compound & space group & functional & remark & result \\
\hline
Cu2SiTe3 & Cc & r2SCAN+rVV10 & - & unit cell volume 615.8 Å³; number of formula units Z 4 \\
Cu2WTe4 & I-42m & r2SCAN+rVV10 & - & unit cell volume 389.3 Å³; number of formula units Z 2 \\
Y2CuZn2 & Immm & DFT-r2SCAN & - & unit cell volume (Z = 2) 203.5 Å³; volume per atom 20.35 Å³ \\
HfTa2C2 & P-3m1 & DFT-r2SCAN & - & unit cell volume 66.90 Å³; number of formula units Z 1 \\
nickelous carbonate & R-3c & r2SCAN+rVV10 & - & unit cell volume (hexagonal axes) 264.3 Å³; number of atoms in the cell 30; volume per atom 8.810 Å³ \\
CBrN & Pmmn & PBEsol+D3(BJ) & - & unit cell volume (6 atoms) 123.2 Å³ \\
WSeS & Cm & PBE+D3(BJ) & - & unit cell volume (12 atoms) 223.9 Å³; volume per atom 18.66 Å³ \\
MoTl2B2 & Imm2 & PET-MAD-S 1.6 (machine-learned potential) & - & unit cell volume (Z = 2) 172.3 Å³ \\
LiGdSb2 & P4/nmm & DFT-r2SCAN & - & unit cell volume 199.4 Å³; number of formula units Z 2 \\
Ba6Mg23 & Fm-3m & DFT-PBEsol & - & unit cell volume 3408 Å³; number of formula units Z 4 \\
Sr4Ga10Ge13 & I-43m & DFT-r2SCAN & - & unit cell volume 1209 Å³; number of formula units Z 2 \\
ordered Ba0.5Sr0.5TiO3 & Pm & MACE-MPA-0 (machine-learned potential) & - & unit cell volume (10 atoms) 128.9 Å³ \\
Ti2Si2N4SO & Cm & DFT-PBE & - & unit cell volume 269.2 Å³; number of formula units Z 2 \\
BaSr3O4 & Amm2 & DFT-r2SCAN & doubtful: two programs disagree under PBEsol & unit cell volume 381.0 Å³; number of formula units Z 2 \\
TlFeTe2 & P21/c & DFT-HSE06 & - & unit cell volume 554.4 Å³; number of formula units Z 4; volume per atom 34.65 Å³ \\
CaLa2Cu2 & P4/mbm & DFT-r2SCAN & - & unit cell volume 272.1 Å³; number of atoms in the cell 10; volume per atom 27.21 Å³ \\
Sr2InVO6 & Fm-3m & DFT-r2SCAN & - & unit cell volume (40 atoms) 506.9 Å³; volume per atom 12.67 Å³ \\
In5Al2P4As3 & R3m & PET-OMAD-S+D3(BJ) (machine-learned potential) & - & unit cell volume (hexagonal axes, 42 atoms) 1022 Å³ \\
NbIr3 & P63/mmc & PET-OMat-S (machine-learned potential) & - & unit cell volume (8 atoms) 121.5 Å³ \\
La2YIn3Se6 & C2/m & DFT-HSE06 & - & unit cell volume 739.6 Å³; number of atoms in the cell 24 \\
ilmenite sodium metaantimonate & R-3 & DFT-HSE06 & - & unit cell volume (hexagonal axes) 391.5 Å³; number of atoms in the cell 30 \\
Ag2CuSn & Fm-3m & DFT-PBE & - & unit cell volume (Z = 4) 289.8 Å³; volume per atom 18.11 Å³ \\
RbMgSbI6 & P312 & DFT-HSE06 & - & unit cell volume 421.9 Å³; number of formula units Z 1 \\
TiVO4 & Pc & PET-OMat-S (machine-learned potential) & - & unit cell volume 126.5 Å³; number of atoms in the cell 12; volume per atom 10.54 Å³ \\
C22H14BrN3 & Cc & r2SCAN+rVV10 & - & unit cell volume 1667 Å³; number of atoms in the cell 160 \\
manganese distannide & I4/mcm & DFT-r2SCAN & - & unit cell volume (Z = 4) 258.4 Å³ \\
Hg2SeTe & P3m1 & MACE-MPA-0 (machine-learned potential) & - & unit cell volume 136.3 Å³; number of formula units Z 1; volume per atom 34.06 Å³ \\
USbSe & P4/nmm & DFT-r2SCAN & - & unit cell volume 158.4 Å³; number of atoms in the cell 6 \\
BaRhO6I & P312 & DFT-r2SCAN & - & unit cell volume 137.7 Å³; number of formula units Z 1 \\
GaAl5P5As & Cm & DFT-PBE & - & unit cell volume (Z = 2) 511.0 Å³; volume per atom 21.29 Å³ \\
LiMgAlF6 & P42nm & DFT-r2SCAN & - & unit cell volume 180.0 Å³; number of formula units Z 2 \\
silver aluminum ditelluride & P-4m2 & r2SCAN+rVV10 & - & unit cell volume 120.9 Å³; number of formula units Z 1; volume per atom 30.22 Å³ \\